Calculated properties

At the r2SCAN with HSE06 band edges level, a F-for-S substitution in ordered Hg$_{0.5}$Zn$_{0.5}$S [Pmn2$_1$] (position 2a, x/a = 0, y/b = 0.11, z/c = 0.61) shows a ZPL for capture of a valence-band hole (initial charge state -1) of 0.84 eV and a Franck–Condon relaxation energy on hole trapping by the -1 charge state of 0.54 eV.
According to HSE06, the Y 3d5/2 core level of YAlO3 [Pnma] has a binding energy E$_B$ (E$_{VBM}$ = 0) of 153.34 eV.